- YCo (P63/mmc): r2SCAN meta-GGA total spin moment per formula unit 0.00 μB
- tetragonal FeCl$_2$ (iron(II) chloride) (P4$_2$/nmc, no. 137): r2SCAN+U+rVV10 net magnetic moment 0.00 μB/formula unit
- orthorhombic K$_3$Ba$_2$Bi$_3$ (Fmmm, no. 69): r2SCAN+rVV10 net magnetic moment 0.00 μB per formula unit
- EuBiS2F (P4/nmm): r2SCAN meta-GGA total magnetic moment 6.76 μB/formula unit
- tetragonal Ir$_2$Zn$_2$In (I4/mmm, no. 139): r2SCAN meta-GGA net magnetic moment 0.00 μB per formula unit
- tetragonal Ca$_2$VTaO$_6$ (P4/mmm, no. 123): DFT-LDA (remark: another spin order may be lower) net magnetic moment 1.68 μB per formula unit
- cubic Sn$_2$FeTaO$_6$ (Fm-3m, no. 225): r2SCAN meta-GGA (remark: not the ground state) net moment 5.00 μB/formula unit
- MgZnMnO₄ (#74): PBE+U net moment 0.00 μB/formula unit